Calculated properties

According to r2SCAN, Sc4Si3 (C2/c) has a unit cell volume of 2677 Å³, a number of atoms in the cell of 140 and a volume per atom of 19.12 Å³. At the r2SCAN level, Hf7Nb42Ge23 (Pm) shows a unit cell volume of 1260 Å³ and a number of formula units Z of 1. At the PBEsol level, Hf2Mo2CN3 (P-6m2) shows a volume of the conventional unit cell (8 atoms) of 86.97 Å³ and a volume per atom of 10.87 Å³. At the r2SCAN level, tolovkite (IrSbS) shows a cell volume V (Z = 4) of 224.0 Å³. According to LDA, Cs4BeSb2 (R-3m) has a conventional cell volume (hexagonal axes) of 949.2 Å³ and a number of atoms in the cell of 21. At the r²SCAN+rVV10 level, KRbLaYTe3S (Pm) shows a volume of the conventional unit cell of 283.6 Å³ and a number of formula units Z of 1. According to r2SCAN, BaCoRhP2 (I-4m2) has a unit-cell volume (Z = 2) of 187.4 Å³ and a volume per atom of 18.74 Å³. At the PBEsol, at 300 K with vibrations, on the crystal relaxed again in that level, Eu9MgB20O41S2 (P63/m) shows a volume of the conventional unit cell of 1486 Å³ and a number of atoms in the cell of 146. According to r2SCAN, KCuSe4 (P212121) has a cell volume (Z = 4) of 631.4 Å³ and a volume per atom of 26.31 Å³. According to GFN1-xTB (tight binding), Ag3CuI4 (P-43m) has a unit cell volume (8 atoms) of 274.0 Å³. At the PBEsol level, Pb2ScTaO6 (lead scandium tantalate) (P4/mmm) shows a volume of the unit cell of 133.2 Å³ and a number of formula units Z of 1. At the r2SCAN level, Li8OBr3Cl3 (R-3m) shows a unit cell volume (hexagonal axes) of 824.4 Å³ and a number of formula units Z of 3.